Calculated properties

Compound; Symmetry; Method; Wavenumber of the lowest-lying q = 0 optical phonon computed with an ML potential (negative for an unstable mode) [1/cm]; ω_max(Γ) (MLIP, no LO-TO splitting) [1/cm]; Lowest phonon frequency at cell-doubling wavevectors from a machine-learning potential (negative if imaginary) [1/cm]; Wavenumber of the largest imaginary mode from a machine-learned force field (written as negative, 0 if absent) [1/cm]; Maximum phonon frequency (machine-learning potential) [1/cm]; Mean phonon frequency ⟨ω⟩ (MLIP) [1/cm]
SrLa2CuO5; C2/m, no. 12; PET-OMat, harmonic, on a structure that the potential relaxed and DFT didn't; 67; 508; 35; 0; 540; 249